{"formula": "NiZnSb2 (nickel zinc antimonide)", "sg": "P-3m1, #164", "xc": "r²SCAN", "unit cell volume [Å³]": 78.68, "number of atoms in the cell": 4}
{"formula": "In2NP", "sg": "R3m", "xc": "PBE", "cell volume V (hexagonal axes, 12 atoms) [Å³]": 252.0, "volume per atom [Å³]": 21.00}
{"formula": "Y-Pd-Cu-Al compound Y2PdCuAl4", "sg": "Amm2, #38", "xc": "r²SCAN", "conventional cell volume [Å³]": 296.2, "number of atoms in the cell": 16, "volume per atom [Å³]": 18.51}
{"formula": "V3TiSSe7", "sg": "Pm, #6", "xc": "r²SCAN+D3(BJ)", "unit cell volume (Z = 1) [Å³]": 243.2}
{"formula": "Ca-Pt-Zn compound CaPt4Zn4", "sg": "P42/nmc, #137", "xc": "r²SCAN", "unit cell volume (18 atoms) [Å³]": 308.2}
{"formula": "Ca3Fe2CuO6 (calcium iron copper oxide)", "sg": "C2/m, #12", "xc": "PBEsol", "unit cell volume (24 atoms) [Å³]": 273.4}
{"formula": "imiterite HgAg2S2", "xc": "r²SCAN+rVV10", "cell volume V (10 atoms) [Å³]": 202.4, "volume per atom [Å³]": 20.24}
{"formula": "Rb2YPuO6 (rubidium yttrium plutonium oxide)", "sg": "Fm-3m, #225", "xc": "r²SCAN", "unit cell volume [Å³]": 629.2, "number of atoms in the cell": 40}
{"formula": "SrCa3Pt2Pd", "sg": "R3m", "xc": "PET-OMat-S (machine-learned potential)", "cell volume V (hexagonal axes, Z = 3) [Å³]": 537.7}
{"formula": "LaTa5N4 (lanthanum tantalum nitride)", "sg": "Pca21, #29", "xc": "r²SCAN", "unit cell volume (80 atoms) [Å³]": 1167}
{"formula": "Be3AlN3 (beryllium aluminum nitride)", "sg": "P-31m, #162", "xc": "HSE06", "volume of the conventional unit cell [Å³]": 100.9, "number of atoms in the cell": 14}
{"formula": "Te2O3ClF", "sg": "P1", "xc": "HSE06+D3", "cell volume V [Å³]": 260.4, "number of atoms in the cell": 14}
{"formula": "Fe2PoCl8", "sg": "C2/m, #12", "xc": "r²SCAN+U+rVV10", "cell volume [Å³]": 594.2, "number of formula units Z": 2}
{"formula": "Bi2S2Te", "sg": "C2/m", "xc": "rev-vdW-DF2", "volume of the unit cell (Z = 2) [Å³]": 288.9}
{"formula": "ZrTa2C2 (zirconium tantalum carbide)", "sg": "R-3m, #166", "xc": "r²SCAN", "unit cell volume (hexagonal axes, 15 atoms) [Å³]": 202.7, "volume per atom [Å³]": 13.51}
{"formula": "Li2ZnCl4 (lithium zinc chloride)", "sg": "I-42m, #121", "xc": "r²SCAN", "unit cell volume [Å³]": 325.6, "number of atoms in the cell": 14, "volume per atom [Å³]": 23.26}